Computed values

Zn<sub>3</sub>InGaSe<sub>6</sub> (R3)
functional: DFT-PBEsol
unit cell volume (hexagonal axes, Z = 3): 797.3 Å³

Ti2CrRh (P4/mmm)
functional: DFT (r2SCAN)
unit cell volume (4 atoms): 57.44 Å³

CdSiSe3 (I-42d)
functional: DFT (r2SCAN)
unit cell volume: 1089 Å³
number of formula units Z: 8
volume per atom: 27.23 Å³

Sr<sub>2</sub>Au<sub>2</sub>PAs (P-6m2)
functional: DFT (r2SCAN)
unit cell volume (6 atoms): 143.9 Å³